Computed values

1. YScCu₄ (space group Immm, No. 71): r2SCAN meta-GGA states at the Fermi level per eV per atom of its element (Y 4d) 0.83, states at the Fermi level per eV per atom of its element (Sc 3d) 1.00, states at the Fermi level per eV per atom of its element (Cu 3d) 0.074
2. CrPtGa (space group Cm, No. 8): r2SCAN meta-GGA states at the Fermi level per eV per atom of its element (Cr 3d) 0.40, states at the Fermi level per eV per atom of its element (Pt 5d) 0.17, states at the Fermi level per eV per atom of its element (Ga 4s) 0.056, states at the Fermi level per eV per atom of its element (Ga 4p) 0.22
3. ZrIrGa (space group P-62m, No. 189): r2SCAN meta-GGA states at the Fermi level per eV per atom of its element (Zr 4d) 0.52, states at the Fermi level per eV per atom of its element (Ir 5d) 0.43, states at the Fermi level per eV per atom of its element (Ga 4s) 0.019, states at the Fermi level per eV per atom of its element (Ga 4p) 0.36
4. BaCaPtSi₃ (space group Fmmm, No. 69): r2SCAN meta-GGA states at the Fermi level per eV per atom of its element (Ba 5d) 0.45, states at the Fermi level per eV per atom of its element (Ca 3d) 0.33, states at the Fermi level per eV per atom of its element (Pt 5d) 0.28, states at the Fermi level per eV per atom of its element (Si 3p) 0.44
5. Mn3Ti3S8 (space group R-3m): r2SCAN meta-GGA states at the Fermi level per eV per atom of its element (Mn 3d) 0.090, states at the Fermi level per eV per atom of its element (Ti 3d) 1.06, states at the Fermi level per eV per atom of its element (S 3p) 0.054
6. MgTiCoRh (space group F-43m, No. 216): r2SCAN meta-GGA states at the Fermi level per eV per atom of its element (Ti 3d) 0.50, states at the Fermi level per eV per atom of its element (Co 3d) 0.26, states at the Fermi level per eV per atom of its element (Rh 4d) 0.19
7. Ta₃Nb₈ (space group C2/m, No. 12): r2SCAN meta-GGA states at the Fermi level per eV per atom of its element (Ta 5d) 1.10, states at the Fermi level per eV per atom of its element (Nb 4d) 1.18
8. Sr5Pt2Ag2 (space group Cmce): r2SCAN meta-GGA states at the Fermi level per eV per atom of its element (Sr 4d) 0.47, states at the Fermi level per eV per atom of its element (Pt 5d) 0.12, states at the Fermi level per eV per atom of its element (Ag 4d) 0.016
9. ordered Ta₁.₅Nb₁.₅Pd (space group C2/m, No. 12): r2SCAN meta-GGA states at the Fermi level per eV per atom of its element (Ta 5d) 0.84, states at the Fermi level per eV per atom of its element (Nb 4d) 0.89, states at the Fermi level per eV per atom of its element (Pd 4d) 0.34
10. PdGaSn (space group Pnma, No. 62): r2SCAN meta-GGA states at the Fermi level per eV per atom of its element (Pd 4d) 0.16, states at the Fermi level per eV per atom of its element (Ga 4s) 0.052, states at the Fermi level per eV per atom of its element (Ga 4p) 0.29, states at the Fermi level per eV per atom of its element (Sn 5s) 0.044, states at the Fermi level per eV per atom of its element (Sn 5p) 0.43
11. TiRu₄Si₃ (space group Pmmm, No. 47): r2SCAN meta-GGA states at the Fermi level per eV per atom of its element (Ti 3d) 0.29, states at the Fermi level per eV per atom of its element (Ru 4d) 0.11, states at the Fermi level per eV per atom of its element (Si 3p) 0.040
12. BaSn₃As₃ (space group R-3, No. 148): r2SCAN+rVV10 states at the Fermi level per eV per atom of its element (Ba 5d) 0.092, states at the Fermi level per eV per atom of its element (Sn 5s) 0.075, states at the Fermi level per eV per atom of its element (Sn 5p) 0.084, states at the Fermi level per eV per atom of its element (As 4s) 0.004, states at the Fermi level per eV per atom of its element (As 4p) 0.11